DFT results

| formula | symmetry | system | functional | m$_{h}$* in the lightest direction (HSE06) [m0] | HSE06 hole effective mass along the heaviest direction [m0] | assured valence-band density of states effective mass at the HSE06 level [m0] | valence-band N$_{v}$*K* at the HSE06 level | assured hole complexity factor calculated with the HSE06 hybrid functional | smallest HSE06-calculated vertical energy distance from the hole band to the next band near the VB edge [eV] |
|---|---|---|---|---|---|---|---|---|---|
| Ga$_{2}$GeTe | I-42d | carriers: holes | HSE | 0.28 | 0.37 | 0.28 | 0.9 | 0.9 | 0.07 |